- LaBiCu₂O₂S₂ (P4mm, tetragonal), sulfur vacancy defect, Wyck. 1a, frac. coords. 0 0 0.51, most defect-favoring growth limit: r2SCAN with HSE06 band edges (remark: further charges may be stable) formation energy (E_F = E_g/2) 1.73 eV
- BaLa2(TeO6)(O2) (P-1): r²SCAN conduction-band effective mass 0.73 m_e
- PdSnSe4 (C2/m): r2SCAN+rVV10 E_exf 24.2 meV/Å², energy cost per atom of exfoliating a layer 99 meV/atom, ionisation energy of the monolayer 5.91 eV
- iron cobalt germanide Fe₂Co₃Ge (P-3m1, trigonal): r²SCAN theoretical density 8.61 g/cc, energy relative to competing phases 5 meV/atom, crystal binding energy relative to isolated atoms 4.77 eV/atom, total density of states (TDOS) at E_F 0.17 per eV per atom
- NaSrBO₃(010) slab (P2₁/c, monoclinic), outermost layer Na, subsurface O, from the bulk band edges: HSE surface EA -0.55 eV
- Ti₂NbAl intermetallic (P4/mmm, tetragonal): GGA-PBEsol calculated bandgap energy 0.00 eV
- potassium sodium hydride K₃NaH₄ (Cmmm, orthorhombic): r²SCAN energy offset between the first and second valence bands 0.06 eV
- Heusler Co₂MnSb (Fm-3m, cubic), P = 1.5 GPa: DFT-LDA net magnetic moment μ 1.36 Bohr magnetons per atom
- La₄CS₃ (P2/c, monoclinic): r²SCAN bulk modulus B_0 84 GPa
- pyrite-type RuO₂, substitutional silicon impurity at the ruthenium site, 1/8 substitution: r²SCAN density of states within about 0.4 eV of the Fermi energy 0.559 states/eV per atom
- calcium copper scandium telluride CaCuScTe₃ (Pnma, orthorhombic): r2SCAN + spin-orbit coupling SOC-induced valence-band spin splitting 0.00 meV, valence-band spin-splitting coefficient α 0.00 eV Å, spin-splitting energy ΔE (CB) 0.00 meV, conduction-band spin-splitting constant α 0.00 eV Å
- P4/nmm ZrSiS(001) on Pna21 CdP2(100): r2SCAN+rVV10 shortest distance across the interface 2.83 Å, interface dipole (ID) 0.16 eV
- palladium copper phosphide Pd₈CuP₂ (C2/m, monoclinic): r²SCAN mean atoms-in-molecules (AIM) charge on Pd -0.06 e, mean atoms-in-molecules (AIM) charge on Cu 0.23 e, mean atoms-in-molecules (AIM) charge on P 0.13 e
- BiVO4 (Pbcn): r²SCAN bulk modulus B_0 89 GPa; vs observed: BiVO4 (C2/c): bulk modulus = 150 GPa
- Sc₄RuZn₃ intermetallic (P4/mmm, tetragonal): r²SCAN stiffness matrix element C11 160 GPa, stiffness matrix element C12 66.0 GPa, stiffness matrix element C13 69.4 GPa, stiffness matrix element C33 127 GPa, stiffness matrix element C44 67.4 GPa, stiffness matrix element C66 65.9 GPa
- SnSi₂Ge₃ (Cm, monoclinic), -2% biaxial strain parallel to (001): PET-OMAD-S (machine-learned potential) lowest zone-center optical phonon frequency (negative if imaginary) 59.72 cm⁻¹